Simulation summary

Tl2TiS3 (space group Cmcm) was studied in r²SCAN+rVV10, where its calculated Kane parameter Ep for the transition across the lowest direct bandgap equals 0.00 eV and its calculated offset of the absorption edge above Eg equals 0.46 eV.
orthorhombic perovskite NaZnF3 was studied in HSE06, where its calculated bandgap energy equals 6.39 eV.
Within r²SCAN, ThCo2Ge2 (space group I4/mmm) is found to have a calculated bandgap energy of 0.00 eV.
Within PBE, triclinic Ho2CuGe4O12 (space group P-1) (remark: 4f levels left out) is found to have a calculated min. direct gap of 1.17 eV.